Calculated properties

[r2SCAN meta-GGA] AuLiO2 (I4122): mean Bader charge on lithium atoms = 0.90 e, mean Bader charge on gold atoms = 1.11 e, mean Bader charge on oxygen atoms = -1.01 e
[r2SCAN+rVV10] hcp Er(0001)/cubic ScN(100) (remark: this method failed a lab check: work of separation): W_sep = 1.98 J m-2
[r2SCAN meta-GGA] Ga5Rh2Ba (Immm): L* value = 80, CIE 1976 a* coordinate = -4, b* value = 8, CIELAB chroma C* = 9
[r2SCAN+rVV10] BaAs3 (C2/m), manganese dissolved at low concentration (remark: it replaces As; with a chemical potential of -0.2 eV for the replaced atom): E_sol relative to the pure solute element = 0.48 eV